Calculated properties

## orthorhombic ReTcB$_{4}$ [No. 51]
r2SCAN results
unit cell volume: 108.2 Å³
number of formula units Z: 2

## tetragonal Mn$_{3}$NiAl$_{4}$ [No. 123]
r2SCAN results
unit-cell volume (8 atoms): 106.3 Å³

## LiNbO3-type MgTiO3 [R3c]
PBE+U results
volume of the unit cell (hexagonal axes): 319.7 Å³
number of formula units Z: 6

## triclinic C$_{8}$H$_{14}$Cl$_{5}$InN$_{6}$O$_{3}$ [No. 2]
r2SCAN+rVV10 results
unit cell volume (Z = 2): 831.0 Å³
volume per atom: 11.23 Å³

## orthorhombic Ga$_{3}$AlPAs$_{3}$ [No. 38]
PET-MAD-S 1.6 (machine-learned potential) results
volume of the unit cell: 355.2 Å³
number of formula units Z: 2
volume per atom: 22.20 Å³

## K2Ge2F4ICl [Pm]
SCAN results
unit cell volume: 251.5 Å³
number of formula units Z: 1
volume per atom: 25.15 Å³

## kesterite-type Cu$_{2}$CdSnSe$_{4}$
r2SCAN+rVV10 results
volume of the conventional unit cell: 386.9 Å³
number of atoms in the cell: 16
volume per atom: 24.18 Å³

## TaMo8 [I4/mmm]
PBEsol results
volume of the unit cell: 280.0 Å³
number of atoms in the cell: 18
volume per atom: 15.56 Å³

## tetragonal Ti$_{3}$Au$_{4}$Al [No. 139]
r2SCAN results
cell volume (16 atoms): 269.1 Å³

## Au3Al [P-6m2]
SCAN results
unit cell volume (Z = 1): 67.62 Å³
volume per atom: 16.91 Å³

## YWN3 [Cc]
r2SCAN results
unit-cell volume (20 atoms): 397.4 Å³

## MgAl2SiN4 [Pnma]
r2SCAN+rVV10 results
unit cell volume: 337.0 Å³
number of atoms in the cell: 32

## trigonal In$_{4}$P$_{2}$BiSb [No. 156]
LDA results
cell volume: 238.0 Å³
number of formula units Z: 1

## trigonal PbSnZnS$_{3}$ [No. 156]
rev-vdW-DF2 results
cell volume (Z = 1): 137.7 Å³

## tetragonal CuMgFeF$_{6}$ [No. 102]
r2SCAN+U results
cell volume V (Z = 2): 205.2 Å³

## tetragonal BaAu$_{2}$Sn$_{4}$ [No. 136]
r2SCAN results
volume of the unit cell: 371.1 Å³
number of atoms in the cell: 14

## trigonal ReTe$_{2}$ [No. 164]
rev-vdW-DF2 results
volume of the unit cell (3 atoms): 75.93 Å³
volume per atom: 25.31 Å³

## rhombohedral Ga$_{2}$PCl [No. 166]
PET-OMAD-S (machine-learned potential) results
volume of the conventional unit cell (hexagonal axes): 232.4 Å³
number of atoms in the cell: 12
volume per atom: 19.36 Å³

## hexagonal LaInO$_{3}$ [No. 194]
r2SCAN results
unit cell volume: 157.0 Å³
number of formula units Z: 2
volume per atom: 15.70 Å³

## trigonal CdZn$_{5}$S$_{4}$Se$_{2}$ [No. 156]
PBE results
conventional cell volume: 266.8 Å³
number of formula units Z: 1

## LaAl2Ge2 [P-3m1]
PET-MAD-S 1.6 (machine-learned potential) results
cell volume V: 112.1 Å³
number of formula units Z: 1

## monoclinic Zn$_{2}$SnTe$_{2}$Se$_{2}$ [No. 3]
PET-MAD-S 1.6 (machine-learned potential) results
volume of the conventional unit cell: 202.6 Å³
number of atoms in the cell: 7

## trigonal MgDyAlPb$_{2}$ [No. 156]
PET-OMat-S (machine-learned potential) results
cell volume V (Z = 1): 138.5 Å³

## monoclinic MoAs$_{2}$ [No. 12]
PET-MAD-S 1.6 (machine-learned potential) results
unit cell volume (Z = 4): 206.3 Å³

## GaAs
RPBE+D4 results
conventional cell volume (8 atoms): 178.0 Å³

## cubic CdIn$_{5}$O$_{8}$ [No. 216]
r2SCAN results
volume of the conventional unit cell (56 atoms): 785.7 Å³

## rhombohedral Y$_{2}$(CN$_{2}$)$_{3}$ [No. 167]
r2SCAN+rVV10 results
unit cell volume (hexagonal axes, 66 atoms): 1060 Å³
volume per atom: 16.06 Å³

## Pb3SnTi2O9 [Cmmm]
PBEsol results
cell volume: 376.8 Å³
number of atoms in the cell: 30
volume per atom: 12.56 Å³

## tetragonal Hf$_{3}$Au$_{4}$ [No. 139]
PET-OMAD-S (machine-learned potential) results
volume of the conventional unit cell (14 atoms): 258.0 Å³

## Pd5Ni [R32]
PBEsol results
unit cell volume (hexagonal axes): 252.9 Å³
number of atoms in the cell: 18

## simple cubic Sb
PBEsol results
unit cell volume: 28.75 Å³
number of atoms in the cell: 1

## Li10Mg2O7 [C2/m]
HSE06 results
cell volume V: 346.6 Å³
number of formula units Z: 2